Simulation summary

Compound	Symmetry	Theory	Intraband plasma frequency [eV]	Fermi-surface rms average of vF [×10⁵ m/s]	ρ0λ product [×10⁻¹⁶ Ω m²]
Y6Al2ON	Fm-3m	r²SCAN	3.37	4.41	20.0